Simulation summary

| formula | symmetry | case | method | average Mössbauer isomer shift (IS) referenced to InSb [mm/s] |
|---|---|---|---|---|
| Zr₂InSb₃ | P4̄m2 | 121Sb Mössbauer parameters | r2SCAN | 0.55 |
| Sr₃Mg₂Sb₄ | C2/m | 121Sb Mössbauer parameters | r²SCAN+rVV10 | 0.99 |
| Ba2LaIn2Sb4 | C2/m | 121Sb Mössbauer spectrum | r²SCAN+rVV10 | 0.23 |